First-principles data

When TiNbRu2 in P4/mmm, tetragonal is calculated with DFT (PBEsol), the unit cell volume (Z = 1) is 59.04 Å³.
We ran DFT (PBE) on SnSi2Ge3 in Imm2 and found that its unit cell volume (12 atoms) is 292.2 Å³.
We ran PET-OMat-S (machine-learned potential) on ZrFeH in Pmma, orthorhombic and found that its unit cell volume (Z = 2) is 69.03 Å³.
We ran DFT (PBEsol) on rock salt vanadium nitride in Fm-3m, cubic and found that its unit cell volume is 68.40 Å³ and its number of formula units Z is 4.
We ran DFT (r2SCAN) on BeZn2STe2 in Imm2, orthorhombic and found that its unit cell volume is 280.9 Å³, its number of formula units Z is 2 and its volume per atom is 23.41 Å³.
We ran BLYP on SnOHCl in Pmm2, orthorhombic and found that its unit cell volume (Z = 1) is 77.31 Å³ and its volume per atom is 19.33 Å³.
When Ni2CuSb in Fm-3m is calculated with AM05, the unit cell volume is 204.7 Å³ and the number of atoms in the cell is 16.
We ran DFT (PBEsol) on Tl2ZnSnSe4 in I-42m, tetragonal and found that its unit cell volume is 417.5 Å³ and its number of atoms in the cell is 16.
We ran DFT (r2SCAN) on Hf5CuSb3 in P63/mcm, hexagonal and found that its unit cell volume is 360.9 Å³, its number of formula units Z is 2 and its volume per atom is 20.05 Å³.
When LiNb3 in Pm-3n is calculated with DFT (r2SCAN), the unit cell volume is 136.7 Å³ and the number of formula units Z is 2.
We ran hybrid DFT (HSE06) on LaAu2Sn2 in I4/mmm, tetragonal and found that its unit cell volume is 244.9 Å³ and its number of formula units Z is 2.
When MgCu3Zn9 in C2/m, monoclinic is calculated with DFT (r2SCAN), the unit cell volume is 366.3 Å³, the number of formula units Z is 2 and the volume per atom is 14.09 Å³.